Computed values

Ca3RhBi3 (space group P21/m, #11) | r2SCAN+rVV10 | net magnetic moment per formula unit: 0.00 μB
P2I7O6Cl5 (space group P1, #1) | r2SCAN+D4 | total magnetic moment per formula unit: 0.00 μB
TiVMo2 (space group F-43m, #216) | r2SCAN | net magnetic moment per formula unit: 0.00 μB
Pt2CrSe6 (space group C2/m) | r2SCAN+rVV10 | total spin moment: 2.6 μB per formula unit
Ti3AsN (space group Cmcm, #63) | r2SCAN | magnetic moment per formula unit: 0.00 μB
Rb3EuSb2O6 (space group P-3m1, #164) | r2SCAN | net moment: 6.0 μB/formula unit
Mg7Ta16VO48 (space group Fmmm, #69) | HSE06 (remark: the magnetic order is undecided) | net moment: 3.00 μB per formula unit
KFeCrF6 (space group Imma, #74) | r2SCAN | total spin moment: 0.00 μB per formula unit
Ni4Th3O4 (space group I4/mmm, #139) | r2SCAN (remark: the magnetic order is undecided) | total magnetic moment: 0.61 μB/formula unit
EuPt4Sn4 (space group P63/mmc, #194) | PBE+U (remark: another spin order may be lower) | total spin moment: 6.97 μB per formula unit
chromium selenide bromide (CrSeBr) (space group C2/m, #12) | r2SCAN+rVV10 (remark: another spin order may be lower) | net magnetic moment: 3.0 μB/formula unit
Co2NiZnN (space group P4/mmm, #123) | r2SCAN+SOC | total spin moment per formula unit: 3.08 μB
chalcopyrite zinc tin phosphide (space group I-42d, #122) | HSE06+D3 | total spin moment per formula unit: 0.00 μB
FeSnSi (space group I4/mmm) | LAK (remark: another spin order may be lower) | total spin moment: 1.23 μB/formula unit
MnCr6Al5 (space group Cmmm, #65) | SCAN+rVV10 (remark: doubtful: the run may have ended in a false, metastable or unconverged electronic or spin state; another spin order may be lower) | net magnetic moment: 17.14 μB per formula unit
Ni4PtZn (space group Cmmm, #65) | r2SCAN | total magnetic moment: 2.76 μB per formula unit
LiMn2Sn2S8 (space group C2, #5) | r2SCAN (remark: the magnetic order is undecided) | magnetic moment per formula unit: 3.00 μB
CsCuU2V2O12 (space group Pc) | r2SCAN | net moment per formula unit: 0.00 μB
Rb2Zn3O4 (space group C2/c, #15) | r2SCAN | total magnetic moment: 0.00 μB/formula unit
Rb3CdI5 (space group I4/mcm, #140) | HSEsol | net magnetic moment: 0.00 μB/formula unit
cesium hexafluoroosmate(V) (CsOsF6) (space group R-3, #148) | LDA (remark: other calculations of this phase find no net moment) | magnetic moment: 3.00 μB/formula unit
USiB (space group Pnma, #62) | r2SCAN | total spin moment: 0.00 μB per formula unit
MnFeGa2 (space group Pmmm, #47) | r2SCAN | magnetic moment: 0.00 μB/formula unit
GaSi3Sb (space group Cc, #9) | r2SCAN+rVV10 | total spin moment: 0.00 μB/formula unit